crystal & symmetry & method & result \\
\hline
Ca$_3$SiSe & P3m1 & rev-vdW-DF2 & unit cell volume (5 atoms) 140.0 Å³ \\
CdHg3Te4 & Amm2 & PET-MAD-S 1.6 (machine-learned potential) & unit cell volume 600.6 Å³; number of atoms in the cell 16 \\
Cu$_2$IrZn & P4/mmm & MS-B86bl & unit cell volume (Z = 1) 50.16 Å³ \\
Hg$_4$SeTe$_3$ & I$\bar{4}$2m & Stillinger-Weber (force field) & unit cell volume 515.7 Å³; number of formula units Z 2 \\
Ti$_2$Ta$_5$W & C2 & DFT-PBEsol & unit cell volume 272.7 Å³; number of atoms in the cell 16; volume per atom 17.04 Å³ \\
Ga2PAs & P3m1 & DFT-PBEsol & unit cell volume (8 atoms) 174.2 Å³ \\
Bi$_2$Hg$_3$S$_2$Cl$_8$ & C2/m & r²SCAN+rVV10 & unit cell volume (30 atoms) 795.0 Å³ \\
Hf5SSe9 & Cm & rev-vdW-DF2 & unit cell volume 737.8 Å³; number of formula units Z 2 \\
Li2ZrF6 & P-31m & r²SCAN+rVV10 & unit cell volume 96.93 Å³; number of atoms in the cell 9 \\
Hg2Al3 & P-3m1 & DFT-PBEsol & unit cell volume (Z = 1) 104.2 Å³; volume per atom 20.84 Å³ \\
Sr$_4$NiMoO$_8$ & Cmmm & PBE+U & unit cell volume (Z = 2) 397.6 Å³ \\
CuPt-ordered In$_2$AsSb & R3m & DFT-PBE & unit cell volume (hexagonal axes, 12 atoms) 396.6 Å³ \\
AuGa & P-6m2 & DFT-r2SCAN & unit cell volume 38.03 Å³; number of formula units Z 1 \\
TaWMoSi6 & Fmm2 & DFT (LDA) & unit cell volume 487.5 Å³; number of formula units Z 4 \\
rubidium (Rb) & Fm$\bar{3}$m & DFT-PBE & unit cell volume 296.4 Å³; number of atoms in the cell 4 \\
NaSmP2S6 & P21/c & AM05 & unit cell volume 890.4 Å³; number of formula units Z 4 \\
GaAl$_3$P$_2$Sb$_2$ & Cm & DFT-r2SCAN & unit cell volume (16 atoms) 392.3 Å³ \\
Li$_2$LuNi & Cmcm & DFT-PBEsol & unit cell volume 311.2 Å³; number of atoms in the cell 16 \\
Sr2PbO4-type cadmium stannate & - & DFT-PBEsol & unit cell volume 177.0 Å³; number of atoms in the cell 14 \\
Sn$_5$PbSi$_4$Ge$_2$ & P1 & DFT-PBEsol & unit cell volume 332.5 Å³; number of formula units Z 1 \\
Hf$_2$CoGa$_3$ & Cm & DFT-r2SCAN & unit cell volume 193.9 Å³; number of formula units Z 2 \\
Li$_2$BaS$_2$ & I4/mmm & r²SCAN+rVV10 & unit cell volume 200.4 Å³; number of formula units Z 2 \\
In2GaAsN4 & I-4 & DFT-PBEsol & unit cell volume 229.5 Å³; number of atoms in the cell 16 \\
Mg$_{30}$MnVO$_{32}$ & P4/mmm & r²SCAN+U & unit cell volume (64 atoms) 600.3 Å³; volume per atom 9.380 Å³ \\
palladium chloride (PdCl$_2$) & Immm & HSE06+D3 & unit cell volume (Z = 2) 138.8 Å³ \\
barium metatantalate (BaTa$_2$O$_6$) & P$\bar{3}$1m & DFT-r2SCAN & unit cell volume 141.0 Å³; number of formula units Z 1 \\
AsBi5 & Cm & HSE06+D3(BJ) & unit cell volume 371.7 Å³; number of atoms in the cell 12 \\
Cr2PoO6 & C2/c & r²SCAN+rVV10 & unit cell volume 404.6 Å³; number of atoms in the cell 36 \\
Nb$_3$Mo$_2$Mn & Cmmm & DFT-r2SCAN & unit cell volume 392.9 Å³; number of formula units Z 4 \\
indium metaphosphate (InP$_3$O$_9$) & Cc & DFT-PBE & unit cell volume (52 atoms) 723.8 Å³ \\
Co4GeSi3 & R3 & PET-OMat-S+D3(BJ) (machine-learned potential) & unit cell volume (hexagonal axes) 260.9 Å³; number of formula units Z 3 \\
α-yttrium & - & rev-vdW-DF2 & unit cell volume 63.72 Å³; number of atoms in the cell 2 \\